Within r2SCAN, FeGeP6 in C2/m is found to have a unit cell volume (Z = 4) of 513.6 Å³.

Within MS2, 211 MAX phase AlCNb$_{2}$ is found to have a conventional cell volume (8 atoms) of 115.6 Å³ and a volume per atom of 14.45 Å³.

Pd3TeS2 in R32 was studied in PBEsol, where its unit-cell volume (hexagonal axes) equals 632.8 Å³ and its number of formula units Z equals 6.

Within PET-MAD-S 1.6+D3(BJ) (machine-learned potential), wurtzite BN is found to have a volume of the conventional unit cell (Z = 2) of 23.38 Å³.

Within r²SCAN+rVV10, triclinic C$_{16}$H$_{28}$Cl$_{2}$N$_{4}$NiO$_{8}$ in #2 is found to have a unit cell volume (59 atoms) of 524.5 Å³ and a volume per atom of 8.890 Å³.

trigonal Ga$_{2}$O$_{7}$Rb$_{2}$Sb$_{2}$ in #164 was studied in r2SCAN, where its unit cell volume equals 247.7 Å³ and its number of atoms in the cell equals 13.

Within r²SCAN+rVV10, Ta3TeSe5 in P3m1 is found to have a unit cell volume (Z = 1) of 208.1 Å³.

Within PET-MAD-S 1.6 (machine-learned potential), tetragonal GaIn$_{3}$Te$_{4}$ in #97 is found to have a unit-cell volume of 514.3 Å³ and a number of formula units Z of 2.

Within optB88-vdW, OsPdBi in F-43m is found to have a unit cell volume of 256.9 Å³ and a number of atoms in the cell of 12.

tetragonal Ba$_{6}$O$_{18}$Ta$_{3}$WZn$_{2}$ in #139 was studied in r2SCAN, where its cell volume V equals 823.2 Å³ and its number of atoms in the cell equals 60.

In4TeS3 in Pm was studied in PET-MAD-S 1.6 (machine-learned potential), where its cell volume V equals 215.4 Å³ and its number of formula units Z equals 1.

siderite (CFeO$_{3}$) in #167 was studied in RPBE, where its unit-cell volume (hexagonal axes, 30 atoms) equals 315.0 Å³.